Calculated properties

With r2SCAN+rVV10, we obtain for rhodium bromide (RhBr₃) in C2/m a V/N of 25.9 A^3/atom. Calculations on half-Heusler ZrIrSb with r2SCAN meta-GGA yield a static dielectric constant of 21.1. Calculations on CaNi₂P₂ in I4/mmm with r2SCAN meta-GGA yield a maximum phonon frequency ω_max at the Gamma point (no NAC) of 359 cm-1, a frequency of the lowest-lying optical mode of 134 cm-1 and a r.m.s. frequency √⟨ω²⟩ of the vibrational modes of 236 cm-1. Calculations on tetragonal zirconium oxide sulfide with r2SCAN with independent particles and r2SCAN's gap, where absorption reaches 1 per μm yield a photon energy at α = 1 × 10⁴ cm⁻¹ of 2.02 eV. Calculations on HfZrFe₄ in F4̄3m with r2SCAN meta-GGA yield a maximum local moment m_max of 2.49 μ_B, a magnetic polarization J of 0.96 T, an abs((N_↑ − N_↓)/(N_↑ + N_↓)) at EF of 6 % and an energy of the lowest non-ferromagnetic order relative to the ferromagnetic state of 161.9 meV per magnetic atom. With PBE+D3(BJ), we obtain for B₂NP in Amm2 (uniaxial ε_[100] = -4.5%, ε⊥ = 0) an avg. NN distance rNN of 1.534 Å, a shortest P–X distance (X in the first shell) of 1.813 Å and a longest P bond length in the first coordination shell of 2.000 Å. Calculations on a (001)-oriented surface of delta′-dititanium nitride (thickness t = 6.6 Å) with PET-MAD-S 1.6 (machine-learned potential) yield a surface energy σ of 2.11 J/m2. With DFT (PBEsol), we obtain for ScAl2N3 in P3m1 a θD from elastic constants of 628.7 K.